First-principles data

crystal	space group	theory	result
Cl3 O1 Os1	P4_2/mnm	r2SCAN+rVV10	effective mass of conduction electrons within the a–b plane 10 m0
Am1 Ba2 S6	P4_2/nmc	r2SCAN+rVV10	effective mass of conduction electrons within the a–b plane 3.6 m0; electron effective mass me* along the c direction 9.6 m0
C5H6MnN2O6	P2_1/c	r2SCAN+U+rVV10	electron effective mass m* along a direction tilted 6° from the reciprocal axis a* 10 m0; electron effective mass along b 12 m0
F6 K1 Li2 Mo1	C2	r2SCAN+U	electron effective mass at 2° from [10−1] 0.64 m0; conduction-band effective mass at 21° from the normal to the (001) plane 0.65 m0; electron effective mass along b 0.66 m0
chromic fluoride	R-3c	r2SCAN+U	effective mass of conduction electrons within the a–b plane 1.9 m0; electron effective mass me* along the c direction 1.6 m0
C6H4O2NI	P21	r2SCAN+rVV10	electron effective mass along b 1.6 m0; conduction-band effective mass along a 4.6 m0
In2Te2S	I41md	r2SCAN+rVV10	effective mass of conduction electrons within the a–b plane 0.29 m0; electron effective mass me* along the c direction 0.35 m0
F6 Ni1 Rb2 Rh1	I4/mmm	r2SCAN+U	effective mass of conduction electrons within the a–b plane 1.9 m0